BaAsN [C2/m]; r2SCAN+rVV10; ρ × λ (worst axis) 107 ×10⁻¹⁶ Ω m²
ZrTa4S8 [P63/mmc]; DFT-r2SCAN; B0 99 GPa
RbMn(PO₄)₂ [P1̄]; r2SCAN+U; width of the fully spin-polarized energy window below the VBM 0.24 eV; spin splitting between the conduction band edges 2.66 eV
SmBO3 [P-1], N on O's site, site 2i at 0.38 0.83 0.8, in the growth that favours it most; r2SCAN with HSE06 band edges; defect formation energy E^f for a mid-gap Fermi level 1.43 eV
CrF₄ [C2/c]; DFT-HSE06; theoretical energy band gap 3.29 eV
CdZn₃(SeH)Se₃Cl [P2₁/m]; HSE06+D3; theoretical energy band gap 2.61 eV
Sn₃Ge₃Si₂ [R3m]; DFT-r2SCAN (remark: without LO-TO splitting); top zone-centre optical mode 350 cm-1
Zn₀.₆₂₅Mg₀.₃₇₅S₀.₁₈₇₅Te₀.₈₁₂₅/CdSe grown on GaSb(001); HSE06 with spin–orbit coupling; CBO (CdSe relative to Zn₀.₆₂₅Mg₀.₃₇₅S₀.₁₈₇₅Te₀.₈₁₂₅) -1.117 eV; VBO (Zn₀.₆₂₅Mg₀.₃₇₅S₀.₁₈₇₅Te₀.₈₁₂₅ relative to CdSe) 0.406 eV; theoretical energy gap of Zn₀.₆₂₅Mg₀.₃₇₅S₀.₁₈₇₅Te₀.₈₁₂₅ 2.099 eV; theoretical energy gap of CdSe 1.388 eV
germanium titanium oxide glass (Ti/(Ge+Ti) = 0.44); r2SCAN+rVV10 (remark: a learned potential made the glass); clamped-ion relative permittivity 3.64; relative permittivity εr (static) 11.0
cubic ZrAl₃, at a pressure of 3 GPa; vdW-DF3-opt1; wavenumber of the lowest-lying optical phonon at the Brillouin zone centre (negative if imaginary) 216.4 cm-1
RbH₂TeCl₈ [P1̄]; r2SCAN+rVV10; 1s-projected local density of states at the Fermi level per eV per hydrogen atom 0.002; 5s-projected local density of states at the Fermi level per eV per tellurium atom 0.76; 5p-projected local density of states at the Fermi level per eV per tellurium atom 0.015; 3p-projected local density of states at the Fermi level per eV per chlorine atom 0.35
BiInNi₂O₆ [R3], tin-on-bismuth substitution (Sn_Bi), site fraction 1/4; PBEsol+DMFT; maximum PM-phase persistent d-shell moment 1.633 μ_B; maximum instantaneous local moment of a d shell 1.782 μ_B
Ba₂MnPuS₅ [Cmc2₁]; r2SCAN+rVV10; occupied Pu 5f band center relative to the valence band maximum -1.49 eV; S 3p PDOS per atom integrated over occupied states 4.9; occupied S 3p band center relative to the valence band maximum -2.15 eV
V11S21 [R-3]; DFT-r2SCAN; E_compound − E_competing phases 25 meV atom⁻¹
AgGaTe₂ [I4̄2d], shear strain of +1.2% between the [100] and [001] directions; DFT-r2SCAN; wavenumber of the lowest-lying optical phonon at the Brillouin zone centre (negative if imaginary) 30.31 cm-1
RbTl2ErBr6 [R3]; r2SCAN+rVV10 shifted to the HSE06 gap; zero-frequency electronic refractive index 1.88; high-frequency dielectric constant 3.54; n at 589 nm 1.94; zero-frequency electronic birefringence Δn(0) 0.039; Δn(589 nm) 0.046; Abbe value 22
YGaS3 [Ama2], Ga vacancy, in the growth that favours it most; r2SCAN+rVV10 with HSE06 band edges (remark: further charges may be stable); defect formation energy E^f for a mid-gap Fermi level 2.03 eV
Ni₂BiS [Pmma]; r2SCAN+rVV10; ρ × λ (worst axis) 41.7 ×10⁻¹⁶ Ω m²
Sr₆GeO₈ [Fm3̄m], electrons in the conduction band; HSE06 with spin–orbit coupling; max. power factor/τ (T = 300 K) 2.6 ×10¹⁰ W/(m K² s); max. power factor/τ (T = 600 K) 7.4 ×10¹⁰ W/(m K² s); max. power factor/τ (T = 900 K) 13 ×10¹⁰ W/(m K² s)
PdGeS₃ [C2/m], chromium-on-palladium substitution (Cr_Pd); r2SCAN+rVV10 with HSE06 band edges (remark: further charges may be stable); ε(0/+) − Ev 0.24 eV; donor ionization energy (0/+) 1.99 eV
Zr₈C₃N₂ [C2/m]; the RPA on formation and cohesion (on r2SCAN's orbitals) (remark: from hcp Zr); formation energy in the random phase approximation -1.11 eV/atom
SiGe [Amm2]; DFT-HSE06; unit cell dimension a 3.931 Å; unit-cell parameter b 7.855 Å; lattice parameter c 11.10 Å; volumetric mass density 3.906 g cm⁻³; mean nearest-neighbour (NN) spacing 2.394 Å; minimum first-shell distance around Si 2.378 Å
FeC₂N₂S₂ [C2/m]; r2SCAN+rVV10 (remark: not the ground state); wavenumber of the lowest-lying optical phonon at the Brillouin zone centre (negative if imaginary) 125.3 cm-1
PtGeSe [Pca2₁], (010) surface; r2SCAN+rVV10; surface semilocal EA 4.95 eV; surface ionization potential (semilocal DFT) 5.75 eV